compound & space group & method & result \\
\hline
rhombohedral Ca$_{2}$Pd$_{3}$Cu & R-3m, no. 166 & r2SCAN & hull distance 0.0 meV atom⁻¹; E$_{coh}$ 4.02 eV atom⁻¹; Fermi-level density of states 0.36 per eV per atom; bare linear specific-heat coefficient γ$_{b}$ 5.10 mJ/(mol K²); crystal density 7.04 g cm⁻³ \\
tetragonal Na$_{5}$Eu$_{4}$Si$_{4}$O$_{16}$F & I-4, no. 82 & r2SCAN & phonon contribution to the entropy (T = 50 K) 51 J/(mol K); phonon contribution to the entropy (T = 100 K) 183 J/(mol K); phonon contribution to the entropy (T = 200 K) 444 J/(mol K); phonon contribution to the entropy (T = 298 K) 648 J/(mol K); phonon contribution to the entropy (T = 600 K) 1089 J/(mol K); phonon contribution to the entropy (T = 1000 K) 1449 J/(mol K) \\